First-principles data

r2SCAN+rVV10 run on SnVS2Se2 [P-6m2] (remark: another spin order may be lower) finished: net magnetic moment = 1.29 μB/formula unit
PBE0 run on CoCuAg2O4 [P2/m, No. 10] finished: net magnetic moment = 2.0 μB/formula unit
vdW-DF2 run on CoSi4O10 [P4/ncc, No. 130] (remark: another spin order may be lower) finished: net magnetic moment = 3.0 μB/formula unit
hybrid DFT (HSE06) run on Pd2NpSi2 [I4/mmm, No. 139] (remark: not the ground state) finished: net magnetic moment = 4.23 μB/formula unit
PBE+U run on GdGaO3 [Pnma] (remark: other calculations of this phase find no net moment) finished: net magnetic moment = 7.0 μB/formula unit
r2SCAN+U run on Li3Fe2(PO4)2F2 [P-1] finished: net magnetic moment = 0.00 μB/formula unit
DFT-PBEsol run on LiPdH2 [P4/mmm] finished: net magnetic moment = 0.00 μB/formula unit
DFT (r2SCAN) run on ScFe3Si2 [P6/mmm] finished: net magnetic moment = 0.00 μB/formula unit